DFT results

[r2SCAN with HSE06 band edges] witherite (BaCO3), O-site Cl (Cl_O), 4c site (0.09, 0.25, 0.6): (+/0) level relative to the valence band maximum = 2.94 eV, (+/0) level's depth below the conduction band minimum = 3.34 eV, (0/−) level relative to the valence band maximum = 3.67 eV, (0/−) level's depth below the conduction band minimum = 2.60 eV
[SCAN+rVV10] Al2GaScN4 (P-42m), ε_biax = +1.5% in the (001) plane: total energy per atom referenced to zero strain = 3.257 meV atom⁻¹, mean in-plane stress (negative in compression) = 2.871 GPa
[r²SCAN] SnAu6Mg5 (Cmmm): worst-axis ρ_0λ = 16.7 ×10⁻¹⁶ Ω m²
[r²SCAN] Al2Pt4Y3 (C2/m): imaginary part of the interband dielectric function at 3 eV = 9.0, imaginary part of the interband dielectric function at 5 eV = 7.5